{"formula": "La4Ni6Au2SiGe7", "sg": "I-42m", "xc": "SG4", "unit cell volume (40 atoms) [Å³]": 691.7}
{"formula": "Ta2Nb4MoW5", "sg": "I4/mmm", "xc": "r²SCAN", "unit cell volume [Å³]": 402.5, "number of formula units Z": 2}
{"formula": "Ge5SiN8", "sg": "R-3m", "xc": "PET-OMAD-S (machine-learned potential)", "unit cell volume (hexagonal axes) [Å³]": 404.8, "number of formula units Z": 3}
{"formula": "Ta2Mo", "sg": "C2/m", "xc": "DFT-LDA", "unit cell volume (6 atoms) [Å³]": 98.06}
{"formula": "Cs4CaPb3Br12", "sg": "Im-3m", "xc": "GGA-PBEsol", "unit cell volume (Z = 2) [Å³]": 1580}
{"formula": "Li18Ta17ReO36", "sg": "Amm2", "xc": "r²SCAN", "unit cell volume (144 atoms) [Å³]": 1368}
{"formula": "InGa3P4", "sg": "P-4m2", "xc": "GGA-PBEsol", "unit cell volume [Å³]": 170.7, "number of formula units Z": 1}
{"formula": "Ag7Cd4InGe4S16", "sg": "P1", "xc": "r²SCAN", "unit cell volume [Å³]": 746.2, "number of atoms in the cell": 32, "volume per atom [Å³]": 23.32}
{"formula": "TlBiP2S6", "sg": "P21", "xc": "HSE06+D3", "unit cell volume [Å³]": 471.0, "number of formula units Z": 2}
{"formula": "HgSnGeO", "sg": "R3m", "xc": "GGA-PBE", "unit cell volume (hexagonal axes) [Å³]": 302.0, "number of atoms in the cell": 12}
{"formula": "Mo6IrRh", "sg": "Pm-3", "xc": "MACE-MPA-0 (machine-learned potential)", "unit cell volume [Å³]": 122.6, "number of atoms in the cell": 8}
{"formula": "Cs2BIBr6", "sg": "C2/c", "xc": "r²SCAN+rVV10", "unit cell volume (Z = 4) [Å³]": 1401, "volume per atom [Å³]": 35.03}
{"formula": "SiAs2 (silicon diarsenide)", "sg": "Cm", "xc": "r²SCAN+rVV10", "unit cell volume [Å³]": 1086, "number of formula units Z": 16}
{"formula": "Rb2ThF6", "sg": "P-62m", "xc": "SevenNet-0 (machine-learned potential)", "unit cell volume [Å³]": 162.9, "number of formula units Z": 1}
{"formula": "Ta2O5 (tantala)", "sg": "Pmm2", "xc": "PET-OMat-S (machine-learned potential)", "unit cell volume (14 atoms) [Å³]": 179.0}
{"formula": "YSb (yttrium antimonide)", "sg": "P6_3/mmc", "xc": "r²SCAN+rVV10", "unit cell volume (Z = 2) [Å³]": 146.0}
{"formula": "Sr8AgN4", "sg": "R-3m", "xc": "GGA-PBEsol", "unit cell volume (hexagonal axes) [Å³]": 1095, "number of formula units Z": 3}
{"formula": "Ga4TeS3Se2", "sg": "P1", "xc": "GGA-PBEsol", "unit cell volume (10 atoms) [Å³]": 239.6}
{"formula": "CuAg", "sg": "Pmmn", "xc": "mBEEF", "unit cell volume [Å³]": 57.97, "number of atoms in the cell": 4}
{"formula": "Zr4PtCu", "sg": "I422", "xc": "PET-MAD-S 1.6 (machine-learned potential)", "unit cell volume (Z = 2) [Å³]": 237.2, "volume per atom [Å³]": 19.77}
{"formula": "TiNbIn2", "sg": "P4/mmm", "xc": "GGA-PBEsol", "unit cell volume [Å³]": 74.37, "number of atoms in the cell": 4}
{"formula": "InGaAlSb3", "sg": "Cm", "xc": "GGA-PBEsol", "unit cell volume [Å³]": 368.6, "number of formula units Z": 2, "volume per atom [Å³]": 30.72}
{"formula": "TaTiMo2", "sg": "Cmmm", "xc": "r²SCAN", "unit cell volume (Z = 2) [Å³]": 130.3}
{"formula": "V6C3N", "sg": "R3", "xc": "GGA-PBEsol", "unit cell volume (hexagonal axes) [Å³]": 296.9, "number of atoms in the cell": 30, "volume per atom [Å³]": 9.897}